Computed values

silver antimony sulfide (AgSbS2) (Fdd2, No. 43)
functional: r2SCAN meta-GGA
energy of formation: -0.2 eV/atom
measured: AgSbS2 (phase not stated): formation enthalpy = -103 kJ/mol (298 K, EMF)

Sc8PtAu2 (C2/m), neutral Sc vacancy, site 4i at 0.09 0 0.45, Sc-rich
functional: r2SCAN meta-GGA
unrelaxed formation energy: 2.10 eV
change of net moment: 1.9 μB

AgGaSeS (I212121, No. 24)
functional: r2SCAN meta-GGA
energy above hull: 4 meV/atom
cohesive energy: 3.38 eV/atom
density: 5.19 g/cm³

Hf4AgZn (P4/mmm, No. 123)
functional: r2SCAN meta-GGA
energy of formation: -0.2 eV/atom